| Crystal | Space group | Method | Result |
|---|---|---|---|
| Y3InZn2 | P4/mmm, tetragonal | vdW-DF2 | conventional cell volume (Z = 1) 153.7 Å³ |
| 1T-TiSe2 | P-3m1 | optB88-vdW | conventional cell volume (Z = 1) 68.15 Å³ |
| ZrNb3Si4 | Pmm2, orthorhombic | PET-MAD-S 1.6 (machine-learned potential) | conventional cell volume 132.5 Å³; number of atoms in the cell 8; volume per atom 16.56 Å³ |
| MoTaS4 | P-6m2 | rev-vdW-DF2 | conventional cell volume (Z = 1) 111.6 Å³ |
| Pd4Te3SeI8 | Cm | r2SCAN+D3(BJ) | conventional cell volume (32 atoms) 970.8 Å³ |
| NaHg2GaO4 | I-42m, tetragonal | MACE-MPA-0 (machine-learned potential) | conventional cell volume (Z = 2) 257.6 Å³ |
| TaVNi2Al2 | P-4m2 | DFT-LDA | conventional cell volume 86.66 Å³; number of formula units Z 1 |
| Au6InSb | I4/mmm, tetragonal | HSE06 hybrid DFT | conventional cell volume (Z = 2) 306.9 Å³; volume per atom 19.18 Å³ |
| TaW2Mo2 | R-3m, rhombohedral | r2SCAN meta-GGA | conventional cell volume (hexagonal axes, 15 atoms) 242.3 Å³ |
| K3BiBr6 | R3, rhombohedral | r2SCAN+rVV10 | conventional cell volume (hexagonal axes, Z = 3) 1131 Å³ |
| MgSn2P2 | Cmc21 | MACE-MPA-0 (machine-learned potential) | conventional cell volume (Z = 4) 508.7 Å³ |
| Nb2SSe3 | P3m1, trigonal | r2SCAN+D3(BJ) | conventional cell volume 126.9 Å³; number of formula units Z 1 |